Simulation summary

- orthorhombic CsRbAgBi [Ama2]: r2SCAN+rVV10 calculated direct band gap with SOC 1.13 eV